| compound | space group | theory | remark | result |
|---|---|---|---|---|
| NaLuF4 | I4_1/a | PBE | - | total magnetization 0.00 μB per formula unit |
| TcP3 | Pnma | r2SCAN | - | magnetic moment 0.00 μB per formula unit |
| B2TeS2 | R-3m | r2SCAN+rVV10 | - | total magnetic moment 0.00 μB per formula unit |
| AgAc2O4 | I4/mmm | r2SCAN | - | magnetic moment per formula unit 0.00 μB |
| Mn2Ta2O9 | P1 | r2SCAN+U | - | magnetic moment 0.00 μB/formula unit |
| Sc4Cr5MoO24 | Cmm2 | r2SCAN+rVV10 | - | total spin moment 0.00 μB/formula unit |
| PuRuB4 | Cmmm | HSE06 | not the ground state | magnetic moment per formula unit 5.03 μB |
| BaNb2Ni | P4/nmm | r2SCAN | - | magnetic moment 0.38 μB/formula unit |